Calculated properties

formula; space group; method; remark; result
Ca2Zn3Al6; P-62m; r2SCAN meta-GGA; -; "unit-cell volume 215.8 Å³; number of formula units Z 1"
PdCs₂O₂; Immm; GGA-PBE; -; unit-cell volume (Z = 2) 210.4 Å³
Cu₃YAs₂; P3̄m1; GGA-PBEsol; -; unit-cell volume (Z = 1) 94.43 Å³
NbHfN₂; C2/m; PET-OMat-S (machine-learned potential); -; "unit-cell volume 180.7 Å³; number of atoms in the cell 16; volume per atom 11.29 Å³"
Nd4InSbS9; P43212; DFT-LDA; -; unit-cell volume (120 atoms) 2713 Å³
SnGaRh₂Y; P4/nmm; r2SCAN meta-GGA; -; "unit-cell volume 193.0 Å³; number of formula units Z 2"
NiCoWSi₃; Pmm2; SG4; -; "unit-cell volume 80.91 Å³; number of formula units Z 1; volume per atom 13.48 Å³"
Mn₄AsCl₅; P1̄; r²SCAN+U+rVV10; -; "unit-cell volume 443.4 Å³; number of atoms in the cell 20"
Au₃Ni; P4/mmm; r2SCAN meta-GGA; -; unit-cell volume (Z = 1) 62.91 Å³
AlCaF₅; P2₁/c; r2SCAN meta-GGA; -; "unit-cell volume (Z = 4) 360.4 Å³; volume per atom 12.87 Å³"
La₂AsF₂Cl; P4mm; r2SCAN meta-GGA; -; "unit-cell volume 122.3 Å³; number of atoms in the cell 6"
CsAg3Se2; P-3m1; PET-MAD-S 1.6 (machine-learned potential); doubtful: it relaxed to a cell whose proportions differ from the given one's by over 8%; "unit-cell volume 196.9 Å³; number of atoms in the cell 6"
C₄H₂N₄S₄; C2/c; r²SCAN+D3(BJ)-ATM; -; "unit-cell volume (56 atoms) 809.3 Å³; volume per atom 14.45 Å³"
Cd2SSe; I-42d; Stillinger-Weber (force field); -; "unit-cell volume 419.6 Å³; number of formula units Z 4; volume per atom 26.22 Å³"
ordered Sc₂Si₀.₅Ge₀.₅S; I4̄m2; HSE06 hybrid DFT; -; "unit-cell volume 307.6 Å³; number of atoms in the cell 16"
Ga₂BAs₃; Imm2; PET-MAD-S 1.6 (machine-learned potential); -; "unit-cell volume 231.9 Å³; number of atoms in the cell 12"
ordered Cs₀.₇₅Rb₀.₂₅Br; Cmmm; r2SCAN meta-GGA; -; "unit-cell volume (16 atoms) 754.0 Å³; volume per atom 47.12 Å³"
Pt; Fm3̄m; AM05; -; unit-cell volume (4 atoms) 59.73 Å³
CaZrCo4Si4; C2/m; MACE-MPA-0 (machine-learned potential); -; "unit-cell volume 284.1 Å³; number of formula units Z 2; volume per atom 14.20 Å³"
GaRh₄Ge₃; R3; r2SCAN meta-GGA; -; "unit-cell volume (hexagonal axes) 343.2 Å³; number of atoms in the cell 24; volume per atom 14.30 Å³"
NiPtSi; I4̄m2; PET-OMat-S (machine-learned potential); -; "unit-cell volume (6 atoms) 84.86 Å³; volume per atom 14.14 Å³"
ordered V₄Mo₀.₅W₀.₅Al; I4/mmm; GGA-PBEsol; -; "unit-cell volume 328.2 Å³; number of atoms in the cell 24; volume per atom 13.67 Å³"
BiF₃; Imm2; vdW-DF-cx; -; "unit-cell volume (8 atoms) 115.6 Å³; volume per atom 14.45 Å³"
ReHf₁₅C₁₆; Im3̄m; r2SCAN meta-GGA; -; unit-cell volume (Z = 2) 785.9 Å³
chalcopyrite MgSiN2; I-42d; r²SCAN+rVV10; -; "unit-cell volume 168.2 Å³; number of formula units Z 4"
Sn₄Pt₃IrMn₄; P4̄3m; GGA-PBEsol; -; "unit-cell volume (Z = 1) 227.8 Å³; volume per atom 18.98 Å³"
VFeAs2; Pmc21; r2SCAN meta-GGA; -; "unit-cell volume 124.0 Å³; number of formula units Z 2; volume per atom 15.50 Å³"
SnTiSr₂O₆; I4/m; r2SCAN meta-GGA; -; unit-cell volume (Z = 2) 251.5 Å³
Sr2ZrTiO6; Pmm2; GGA-PBE; -; unit-cell volume (10 atoms) 137.3 Å³
Sn₃Pt₃ScLu₂Li₃; Imm2; r2SCAN meta-GGA; -; "unit-cell volume 425.4 Å³; number of atoms in the cell 24"
TaAuS₂; P6₃/mmc; r2SCAN meta-GGA; -; unit-cell volume (8 atoms) 148.5 Å³
Bi₂In₇; P3̄1m; r2SCAN meta-GGA; -; "unit-cell volume (Z = 1) 251.4 Å³; volume per atom 27.93 Å³"